First-principles data

* VTc (110)/SnF4 (001) interface, fit 2: r2SCAN+rVV10 with HSE06 band edges (remark: this method failed a lab check: a barrier's change between two metals on one substrate) electron barrier 0.462 eV, hole barrier 5.08 eV
* magnesium cadmium zinc telluride (Mg2CdZn2Te5) (space group No. 119), (001) slab, terminated by a half layer of Cd over Te: r2SCAN+rVV10 tensile surface stress averaged over directions 0.0 N/m